DFT results

With DFT (r2SCAN), we obtain for BaAgAs in P63/mmc, #194 a volume of the conventional unit cell of 166.9 Å³ and a number of formula units Z of 2. With SevenNet-l3i5 (machine-learned potential), we obtain for Cu3Al2S6 in R3 a volume of the conventional unit cell (hexagonal axes) of 649.5 Å³ and a number of formula units Z of 3. Calculations on zinc-blende BP in F-43m, #216 with SevenNet-0 (machine-learned potential) yield a volume of the conventional unit cell of 93.09 Å³ and a number of atoms in the cell of 8. Calculations on KTl2TmF6 in P21/c, #14 with DFT (r2SCAN) yield a volume of the conventional unit cell (Z = 2) of 383.4 Å³. Calculations on SrFeCr2O8 in P-3m1, #164 with DFT (PBEsol) yield a volume of the conventional unit cell (12 atoms) of 168.1 Å³. Calculations on ordered GaP0.25As0.75 in I-42m, #121 with DFT (PBE) yield a volume of the conventional unit cell (16 atoms) of 367.5 Å³. Calculations on Ba2FeBiO6 in Fm-3m, #225 with MACE-MPA-0 (machine-learned potential) (remark: not the ground state) yield a volume of the conventional unit cell (Z = 4) of 592.0 Å³ and a volume per atom of 14.80 Å³. With DFT (r2SCAN), we obtain for fcc Au a volume of the conventional unit cell of 71.20 Å³ and a number of atoms in the cell of 4.